Computed values

1. Fm-3m CaS(100) on P63/mmc InGaO3(0001): r2SCAN+rVV10 separation work 0.731 J/m², shortest nearest-neighbor distance across the interface 2.27 Å, interface dipole barrier -0.699 eV
2. I4mm Pb2ZrTiO6(110) [perovskite (100)] on Fd-3m ZnGa2O4(100): r2SCAN+rVV10 separation work 2.20 J/m², shortest nearest-neighbor distance across the interface 1.86 Å, interface dipole barrier -1.94 eV
3. Fm-3m Ag(110) on C2/c Nb2O5(001), fit 4: r2SCAN+rVV10 (remark: this method failed a lab check: work of separation) separation work 0.585 J/m²
4. CuAl(112̄) on a RbNdS₂(101̄4) substrate: r2SCAN+rVV10 (remark: this method failed a lab check: work of separation) separation work 0.880 J/m²
5. TaB(010) on a HgCdTe₂(001) [zincblende (100)] substrate: r2SCAN+rVV10 (remark: this method failed a lab check: work of separation) separation work 2.67 J/m²
6. Fm-3m Li2Se(111) on P63/mmc Na3P(0001): r2SCAN+rVV10 separation work 0.559 J/m², shortest nearest-neighbor distance across the interface 2.52 Å, interface dipole barrier 0.759 eV
7. Ru(0001) on AlF3(01−12) (rhombohedral trifluoride structure): r2SCAN+rVV10 (remark: this method failed a lab check: a work of adhesion's change between two substrates) ideal work of separation (W_sep) 0.58 J/m², interfacial work of adhesion (bounded above by 2γ of the metal) 0.58 J/m², wetting angle θ 145 deg
8. P4/ncc Sr3SiO5(100) on Fd-3m C(100): r2SCAN+rVV10 separation work 0.384 J/m², shortest nearest-neighbor distance across the interface 2.75 Å, interface dipole barrier -1.46 eV
9. PbS(110) on a Ge₃N₄(101̄0) substrate: r2SCAN+rVV10 separation work 1.63 J/m², shortest nearest-neighbor distance across the interface 2.18 Å, interface dipole barrier -1.29 eV
10. hexagonal BN(0001) on a SnS₂(0001) substrate: r2SCAN+rVV10 separation work 0.30 J/m², shortest nearest-neighbor distance across the interface 3.33 Å, interface dipole barrier -0.17 eV
11. Ag(111) on a Cu₂GeS₃(010) substrate: r2SCAN+rVV10 (remark: this method failed a lab check: work of separation) separation work 1.22 J/m²
12. F-43m GaAs(110) on Pca21 HfO2(110): r2SCAN+rVV10 separation work 0.848 J/m², shortest nearest-neighbor distance across the interface 1.85 Å, interface dipole barrier 1.90 eV
13. YScO₃(100) on a CaHCl(001) substrate: r2SCAN+rVV10 separation work 0.35 J/m², shortest nearest-neighbor distance across the interface 2.57 Å, interface dipole barrier -0.22 eV
14. LaCuOS(001) on a Zn₂SnO₄(001) [spinel (100)] substrate: r2SCAN+rVV10 separation work 1.51 J/m², shortest nearest-neighbor distance across the interface 1.93 Å, interface dipole barrier 0.768 eV
15. P-4m2 AlGaAs2(112) [zincblende (110)] on P2/c GdTaO4(001): r2SCAN+rVV10 separation work 0.87 J/m², shortest nearest-neighbor distance across the interface 1.79 Å, interface dipole barrier 0.74 eV
16. Fe(100) on a Hf₂Si(001) substrate: r2SCAN+rVV10 separation work 4.56 J/m², shortest nearest-neighbor distance across the interface 2.38 Å, work function of Fe minus that of Hf₂Si -0.63 eV
17. PtS(110) on a Si(100) substrate, lattice match 2: r2SCAN+rVV10 separation work 2.15 J/m², shortest nearest-neighbor distance across the interface 2.21 Å, interface dipole barrier 0.395 eV
18. InSe(0001) (P6̄m2) on a Ba₃Nb₂O₈(0001) substrate: r2SCAN+rVV10 separation work 0.231 J/m², shortest nearest-neighbor distance across the interface 3.43 Å, interface dipole barrier 0.481 eV
19. Si(111) on a hexagonal Si₃N₄(0001) substrate: r2SCAN+rVV10 separation work 2.95 J/m², shortest nearest-neighbor distance across the interface 1.84 Å
20. triclinic HfZrO₄(001) [baddeleyite (001)] on a monoclinic BiVO₄(010) substrate: r2SCAN+rVV10 separation work 2.28 J/m², shortest nearest-neighbor distance across the interface 2.20 Å, interface dipole barrier -0.0998 eV
21. CaSO₄(010) on a BaS(100) substrate: r2SCAN+rVV10 separation work 0.29 J/m², shortest nearest-neighbor distance across the interface 2.82 Å, interface dipole barrier 0.23 eV
22. Hf₂Ge(101) on a MoP₂(010) substrate: r2SCAN+rVV10 separation work 2.53 J/m², shortest nearest-neighbor distance across the interface 2.39 Å, work function of Hf₂Ge minus that of MoP₂ -1.36 eV
23. Fm-3m YSb(100) on Fm-3m Al(100): r2SCAN+rVV10 separation work 1.14 J/m², shortest nearest-neighbor distance across the interface 2.95 Å, work function of YSb minus that of Al -0.274 eV
24. Fm-3m Co2MnGe(110) on P-4m2 InGaP2(100) [zincblende (110)]: r2SCAN+rVV10 (remark: this method failed a lab check: work of separation) separation work 2.42 J/m²